First-principles data

| formula | symmetry | case | theory | remark | result |
|---|---|---|---|---|---|
| GaMg2 | #189 | - | r²SCAN | - | interband contribution to ε2 at 3 eV 12; interband contribution to ε2 at 5 eV 2.0 |
| Cu3Au-type Cu3Pt | - | +2% biaxial strain in the (110) plane, other dimensions held | PBEsol | doubtful | mean Fermi velocity ⟨vF⟩ 5.032 10⁵ m/s |